Q: What does r²SCAN give for orthorhombic CaPd<sub>4</sub>As<sub>2</sub> in No. 65?
A: The abs. cross section per particle volume (small sphere in water, 400–700 nm) is 21 μm²/μm³ and the abs. cross section per particle volume (small sphere in water, 700–1350 nm) is 6.5 μm²/μm³.

Task: estimate the r²SCAN result for hexagonal Co<sub>3</sub>Ir in No. 194.
Answer: abs. cross section per particle volume (small sphere in water, 400–700 nm) 8.5 μm²/μm³ and abs. cross section per particle volume (small sphere in water, 700–1350 nm) 3.3 μm²/μm³

Task: estimate the r²SCAN result for monoclinic Sc<sub>4</sub>Pt<sub>2</sub>In<sub>5</sub> in No. 10.
Answer: abs. cross section per particle volume (small sphere in water, 400–700 nm) 18 μm²/μm³ and abs. cross section per particle volume (small sphere in water, 700–1350 nm) 4.7 μm²/μm³

Task: estimate the r²SCAN result for orthorhombic Ni<sub>6</sub>ZnGa<sub>5</sub> in No. 65.
Answer: abs. cross section per particle volume (small sphere in water, 400–700 nm) 24 μm²/μm³ and abs. cross section per particle volume (small sphere in water, 700–1350 nm) 8.9 μm²/μm³

Q: What does r²SCAN give for orthorhombic Hf<sub>5</sub>Rh<sub>6</sub>In in No. 71?
A: The abs. cross section per particle volume (small sphere in water, 400–700 nm) is 15 μm²/μm³ and the abs. cross section per particle volume (small sphere in water, 700–1350 nm) is 7.0 μm²/μm³.

Q: What does r²SCAN give for orthorhombic YZrAu<sub>6</sub> in No. 25?
A: The abs. cross section per particle volume (small sphere in water, 400–700 nm) is 19 μm²/μm³ and the abs. cross section per particle volume (small sphere in water, 700–1350 nm) is 6.0 μm²/μm³.

Task: estimate the r²SCAN result for tetragonal Mg<sub>3</sub>Ga in No. 139.
Answer: abs. cross section per particle volume (small sphere in water, 400–700 nm) 6.1 μm²/μm³ and abs. cross section per particle volume (small sphere in water, 700–1350 nm) 1.9 μm²/μm³

Q: What does r²SCAN+rVV10 give for tetragonal Sr<sub>2</sub>Pd<sub>4</sub>SnBi<sub>3</sub> in No. 115?
A: The abs. cross section per particle volume (small sphere in water, 400–700 nm) is 29 μm²/μm³ and the abs. cross section per particle volume (small sphere in water, 700–1350 nm) is 6.1 μm²/μm³.

Q: What does r²SCAN give for hexagonal Ta<sub>2</sub>Co<sub>3</sub>Ga in No. 194?
A: The abs. cross section per particle volume (small sphere in water, 400–700 nm) is 13 μm²/μm³ and the abs. cross section per particle volume (small sphere in water, 700–1350 nm) is 3.9 μm²/μm³.

Q: What does r²SCAN+rVV10 give for tetragonal Ba<sub>2</sub>RuIrSi<sub>2</sub> in No. 115?
A: The abs. cross section per particle volume (small sphere in water, 400–700 nm) is 19 μm²/μm³ and the abs. cross section per particle volume (small sphere in water, 700–1350 nm) is 8.4 μm²/μm³.

Q: What does r²SCAN+rVV10 give for tetragonal La<sub>4</sub>SiTe<sub>3</sub> in No. 139?
A: The abs. cross section per particle volume (small sphere in water, 400–700 nm) is 16 μm²/μm³ and the abs. cross section per particle volume (small sphere in water, 700–1350 nm) is 14 μm²/μm³.

Task: estimate the r²SCAN result for Y3Ir2Ag in P4/mmm.
Answer: abs. cross section per particle volume (small sphere in water, 400–700 nm) 25 μm²/μm³ and abs. cross section per particle volume (small sphere in water, 700–1350 nm) 5.5 μm²/μm³